Computed values

Formula; Space group; System; Method; Remark; Result
BaTa2O6; P-31m; Fe on Ta's site, in the growth that favours it most; r2SCAN with HSE06 band edges; -; "formation energy with Fermi level at valence band top (charge 0) 1.41 eV; formation energy with Fermi level at valence band top (charge -1) 3.81 eV; formation energy with Fermi level at valence band top (charge -2) 6.70 eV; formation energy with Fermi level at valence band top (charge -3) 11.98 eV"
Pa₃Rh₃Sb₄; I4̄3d; Hᵢ, in the growth limit that most favours this defect; r2SCAN with HSE06 band edges; -; "formation energy with Fermi level at valence band top (charge +1) 0.67 eV; formation energy with Fermi level at valence band top (charge 0) 1.29 eV; formation energy with Fermi level at valence band top (charge -1) 2.46 eV"
Sr2Ti3O8; C2/m; Cl on O's site, site 4i at 0.4 0 0.53, in the growth that favours it most; r2SCAN with HSE06 band edges; further charges may be stable; formation energy with Fermi level at valence band top (charge +1) -2.65 eV
HgCd₂O₃; R3̄m; F_O, 3b site (0, 0, 0.5), in equilibrium with the compound's decomposition products; r2SCAN with HSE06 band edges; further charges may be stable; formation energy with Fermi level at valence band top (charge +1) -1.26 eV
Ga₃AlO₆; P1̄; Al_Ga, 2i site, fractional coordinates 0.11, 0.18, 0.7, growth regime where this defect forms most readily; r2SCAN with HSE06 band edges; -; formation energy with Fermi level at valence band top (charge 0) -0.01 eV
SrSiO3; P-1; interstitial Si, in the growth that favours it most; r2SCAN with HSE06 band edges; -; "formation energy with Fermi level at valence band top (charge +4) -8.65 eV; formation energy with Fermi level at valence band top (charge +3) -5.41 eV; formation energy with Fermi level at valence band top (charge +2) -3.39 eV; formation energy with Fermi level at valence band top (charge +1) 0.67 eV; formation energy with Fermi level at valence band top (charge 0) 4.74 eV; formation energy with Fermi level at valence band top (charge -1) 9.13 eV"
wolframite-type ScTaO4; P2/c; Mg on Sc's site, in the growth that favours it most; r2SCAN with HSE06 band edges; further charges may be stable; "formation energy with Fermi level at valence band top (charge +1) 1.04 eV; formation energy with Fermi level at valence band top (charge 0) 1.60 eV; formation energy with Fermi level at valence band top (charge -1) 2.63 eV"
Ca₃Al₂O₆; I4/mmm; Ca_Al, in the growth limit that most favours this defect; r2SCAN with HSE06 band edges; further charges may be stable; "formation energy with Fermi level at valence band top (charge 0) 2.94 eV; formation energy with Fermi level at valence band top (charge -1) 3.75 eV"
27R-SiC; -; Al_Si, at (0, 0, 0.44) on Wyckoff site 3a, growth optimized to form this defect; r2SCAN with HSE06 band edges; further charges may be stable; formation energy with Fermi level at valence band top (charge -1) 2.16 eV
ZnGeAsP; Cc; P on As's site, in the growth that favours it most; r2SCAN with HSE06 band edges; -; formation energy with Fermi level at valence band top (charge 0) 0.01 eV
alpha-quartz SiO₂; -; C_Si, in the growth limit that most favours this defect; r2SCAN with HSE06 band edges; -; "formation energy with Fermi level at valence band top (charge +1) 0.15 eV; formation energy with Fermi level at valence band top (charge 0) 2.17 eV; formation energy with Fermi level at valence band top (charge -1) 9.87 eV; formation energy with Fermi level at valence band top (charge -2) 16.65 eV"
Ca₃N₂; R3̄c; Liᵢ, in the growth limit that most favours this defect; r2SCAN with HSE06 band edges; -; "formation energy with Fermi level at valence band top (charge +1) -0.16 eV; formation energy with Fermi level at valence band top (charge 0) 1.53 eV"